First-principles data

Sn4Si9C (Cm) | PET-OMat-S (machine-learned potential) | cell volume V (Z = 2): 614.6 Å³
LiTl₂FeF₆ (Fm3̄m) | PBE+U | volume of the conventional unit cell: 590.8 Å³ | number of atoms in the cell: 40
In₈P₅As₃ (Pm) | SevenNet-0+D3(BJ) (machine-learned potential) | volume of the unit cell: 421.7 Å³ | number of formula units Z: 1
Ba₃SrCa₂S₆ (Cm) | PET-OMat-S (machine-learned potential) | volume of the conventional unit cell (Z = 2): 698.2 Å³ | volume per atom: 29.09 Å³
Mo (Im-3m) | revTPSS | unit cell volume (2 atoms): 31.11 Å³
Co₄MnS₈ (F4̄3m) | r2SCAN | cell volume (Z = 4): 858.0 Å³ | volume per atom: 16.50 Å³
GaAlSb2 (R3m) | PET-OMat-S+D3(BJ) (machine-learned potential) | conventional cell volume (hexagonal axes): 347.9 Å³ | number of atoms in the cell: 12 | volume per atom: 28.99 Å³
La4Au (I4/mmm) | r2SCAN | unit-cell volume (Z = 2): 339.2 Å³ | volume per atom: 33.92 Å³
Ge₂Pb₃C₃Sn₂ (R3m) | LDA | conventional cell volume (hexagonal axes): 633.1 Å³ | number of atoms in the cell: 30
Ga₂AlBN₄ (P4̄2m) | LDA | cell volume V (Z = 1): 76.44 Å³ | volume per atom: 9.555 Å³
LaZr2Pt (P42/n) | r2SCAN | conventional cell volume: 799.0 Å³ | number of formula units Z: 8 | volume per atom: 24.97 Å³
FeCo₄ (I4/m) | r2SCAN | unit cell volume: 111.4 Å³ | number of formula units Z: 2
CaHfH6 (R-3m) | PET-OMat-S (machine-learned potential) | unit-cell volume (hexagonal axes, Z = 3): 185.1 Å³ | volume per atom: 7.712 Å³
Hf₄Al₃ (P6/mmm) | LAK | unit cell volume (7 atoms): 136.8 Å³
LaIrSe3 (Pnma) | r2SCAN | unit-cell volume: 448.2 Å³ | number of atoms in the cell: 20
Al₃O₃N (R3̄m) | r2SCAN | unit-cell volume (hexagonal axes): 381.4 Å³ | number of atoms in the cell: 42
ZrTi₂B₆ (R3̄m) | HSE06 | cell volume (hexagonal axes, Z = 3): 244.0 Å³
rutile tin dioxide (P4₂/mnm) | PET-OMAD-S (machine-learned potential) | unit cell volume (6 atoms): 73.09 Å³ | volume per atom: 12.18 Å³
NbTi₃C₂Si₂ (Pmm2) | HISS | cell volume V (Z = 1): 108.8 Å³
Ga₂Si₂S₃O₃ (P1) | PBEsol | unit-cell volume (10 atoms): 158.8 Å³
Pt₂PdNiGe₄ (Pm) | PBEsol | unit cell volume: 123.0 Å³ | number of atoms in the cell: 8
Zn₄Te₃S (P4̄3m) | PBEsol | unit cell volume: 204.7 Å³ | number of formula units Z: 1
BaAc₂Bi₂S (P3̄m1) | optB86b-vdW | cell volume V (12 atoms): 448.2 Å³
ordered Mg₀.₇₅Cd₀.₂₅Te (P4̄3m) | r2SCANh | cell volume: 272.1 Å³ | number of atoms in the cell: 8 | volume per atom: 34.01 Å³